Calculations on UPt2 (space group I4/mmm) with r2SCAN yield a density ρ of 17.65 g/cm³, an E_hull (compound itself excluded from the hull) of -61 meV/atom, an E_coh of 6.57 eV atom⁻¹ and a total DOS at the Fermi energy of 0.56 per eV per atom.
Calculations on Zr2NiRh5B2 (space group I4/mmm) with r2SCAN yield a density ρ of 9.49 g/cm³, an E_coh of 6.25 eV atom⁻¹ and a total DOS at the Fermi energy of 0.597 per eV per atom.
With PBE, we obtain for Li2Mo4O13 (space group C2) a density ρ of 1.61 g/cm³ and an E_coh of 5.63 eV atom⁻¹.
Calculations on BiInTe3 (space group C2/m) with r2SCAN+rVV10 yield a density ρ of 7.07 g/cm³, an E_hull (compound itself excluded from the hull) of 33 meV/atom, an E_coh of 2.85 eV atom⁻¹ and a total DOS at the Fermi energy of 0.15 per eV per atom.
With PBE, we obtain for Sc3Bi (space group Pm-3m) a density ρ of 5.95 g/cm³, an E_hull (compound itself excluded from the hull) of 99 meV/atom, an E_coh of 4.04 eV atom⁻¹ and a total DOS at the Fermi energy of 1.19 per eV per atom.
Calculations on Y2Pd4P3 (space group I-4m2) with r2SCAN yield a density ρ of 7.30 g/cm³, an E_coh of 4.98 eV atom⁻¹ and a total DOS at the Fermi energy of 0.20 per eV per atom.
Calculations on SrIn2As2 (space group P63/mmc) with r2SCAN+rVV10 yield a density ρ of 5.52 g/cm³, an E_hull (compound itself excluded from the hull) of -60 meV/atom and an E_coh of 3.47 eV atom⁻¹.
With r2SCAN, we obtain for VRuPt (space group I41/amd) a density ρ of 13.76 g/cm³, an E_coh of 6.00 eV atom⁻¹ and a total DOS at the Fermi energy of 0.57 per eV per atom.